HfTaNbSi6 [P2] by DFT (PBEsol) → unit cell volume 132.9 Å³, number of formula units Z 1
MnCoNi2B2 [Fmm2] by MACE-MPA-0 (machine-learned potential) → volume of the conventional unit cell (Z = 4) 211.9 Å³
Ba2Zn7Cd [#115] by DFT (PBEsol) → unit cell volume 218.9 Å³, number of formula units Z 1, volume per atom 21.89 Å³
BaIrNiAs2 [I-4m2] by r²SCAN+rVV10 → volume of the unit cell (10 atoms) 205.5 Å³, volume per atom 20.55 Å³
SrHgO2 [R-3m] by SevenNet-l3i5 (machine-learned potential) → unit cell volume (hexagonal axes, 12 atoms) 253.5 Å³
TiNbMn4 [#216] by DFT (LDA) (remark: doubtful) → cell volume V 291.1 Å³, number of atoms in the cell 24
NaAuTe [#167] by r²SCAN+rVV10 → unit cell volume (hexagonal axes, 54 atoms) 1538 Å³
CoNi3Se4 [#215] by DFT (r2SCAN) → unit-cell volume 149.1 Å³, number of atoms in the cell 8, volume per atom 18.63 Å³
IrAl3 [#194] by DFT (PBEsol) → volume of the unit cell 122.0 Å³, number of formula units Z 2
Sr2NbSbO6 [R3] by DFT (r2SCAN) → unit cell volume (hexagonal axes) 479.1 Å³, number of formula units Z 3
V8O [#136] by hybrid DFT (HSE06) → conventional cell volume 226.6 Å³, number of formula units Z 2
LuGaO3 [#185] by DFT (r2SCAN) → unit-cell volume (30 atoms) 357.0 Å³
layered perovskite SRO214 [#139] by DFT (PBEsol) → cell volume (14 atoms) 186.9 Å³, volume per atom 13.35 Å³
NbVS3 [#11] by r²SCAN+rVV10 → unit-cell volume 174.8 Å³, number of atoms in the cell 10
V4SiSe8 [#216] by DFT (PBEsol) → volume of the conventional unit cell (52 atoms) 989.4 Å³, volume per atom 19.03 Å³
MnCoRuSn [F-43m] by DFT (r2SCAN) → cell volume 232.0 Å³, number of atoms in the cell 16
Ca4Ir2Rh2AlGa [#5] by PET-MAD-S 1.6 (machine-learned potential) → unit-cell volume (20 atoms) 408.3 Å³, volume per atom 20.41 Å³
Mn2Co2SiGe [Pmn21] by PET-OMat-S (machine-learned potential) → cell volume 149.5 Å³, number of formula units Z 2
disilver selenide [#225] by DFT (r2SCAN) → unit cell volume (12 atoms) 261.1 Å³
Ag [Fm-3m] by EAM (force field) → volume of the unit cell (4 atoms) 68.42 Å³
Ti4CN [#119] by DFT (PBEsol) → unit cell volume 152.1 Å³, number of atoms in the cell 12
Cd3Be3S4Se2 [#156] by DFT (PBE) → cell volume V (Z = 1) 251.8 Å³
VGe2Sb [#160] by PET-OMAD-S (machine-learned potential) → cell volume (hexagonal axes) 228.7 Å³, number of formula units Z 3
sodium hydroselenide [#11] by PET-OMat-S (machine-learned potential) → unit cell volume 119.7 Å³, number of formula units Z 2, volume per atom 19.95 Å³
BiSn4PTe4 [#8] by DFT (r2SCAN) → unit cell volume 622.4 Å³, number of formula units Z 2, volume per atom 31.12 Å³
CuGePAs [#160] by DFT (LDA) → volume of the unit cell (hexagonal axes, Z = 3) 230.2 Å³, volume per atom 19.18 Å³
stannic selenide [#4] by SevenNet-0 (machine-learned potential) → unit cell volume 423.1 Å³, number of atoms in the cell 12
MgCs2SiTeSe3 [Cm] by DFT (r2SCAN) → volume of the unit cell 541.7 Å³, number of formula units Z 2
Mg7In [#225] by DFT (r2SCAN) → cell volume 723.2 Å³, number of atoms in the cell 32
NbMo2CN2 [#156] by DFT (r2SCAN) → unit cell volume 62.78 Å³, number of atoms in the cell 6
LiNd2S3 [#12] by DFT (r2SCAN) → cell volume V 546.5 Å³, number of atoms in the cell 24
HfPtSe2Te2 [#10] by PBE+D3(BJ) → volume of the conventional unit cell (6 atoms) 150.0 Å³, volume per atom 25.00 Å³